orthorhombic Zn2GaO2N in #36, electrons by HSE06 + SOC -> maximum PF/τ at 300 K 1.9 ×10¹⁰ W/(m K² s), maximum PF/τ at 600 K 5.3 ×10¹⁰ W/(m K² s), maximum PF/τ at 900 K 9.6 ×10¹⁰ W/(m K² s)